DFT results

PET-MAD-S 1.6 (machine-learned potential) predicts that Cs1 Fr2 H4 Pt2 Rb1 [Amm2, orthorhombic] has a volume of the unit cell of 548.1 Å³ and a number of formula units Z of 2. HISS predicts that ScIn3AlN5 [R3m] has a volume of the unit cell (hexagonal axes) of 419.9 Å³, a number of formula units Z of 3 and a volume per atom of 14.00 Å³. EAM (force field) gives Au1 Pt3 [Pm-3m, cubic] a volume of the unit cell of 64.55 Å³ and a number of atoms in the cell of 4. r2SCAN predicts that Ti1 V4 W1 [F-43m, cubic] has a volume of the unit cell of 342.7 Å³ and a number of atoms in the cell of 24.